DFT results

## TaCoP in Pnma, no. 62
r2SCAN results
total spin moment: 0.74 μB/formula unit

## Mn3CdGe2 in P6/mmm, no. 191
r2SCAN results
remark: another spin order may be lower
net moment: 9.18 μB/formula unit

## Ge5O(AsO4)6 in R-3, no. 148
r2SCAN+rVV10 results
total magnetic moment per formula unit: 0.00 μB

## Li2Ga3SbO8 in R-3m, no. 166
r2SCAN results
net moment: 0.00 μB/formula unit